{"compound": "Cm6HfO12", "space_group": "R-3", "method": "r2SCAN", "per-axis r.m.s. atomic displacement of Cm at T = 298 K [angstrom]": 0.065, "one-dimensional rms displacement of Hf atoms at 298 K [angstrom]": 0.060, "one-dimensional rms displacement of O atoms at 298 K [angstrom]": 0.083}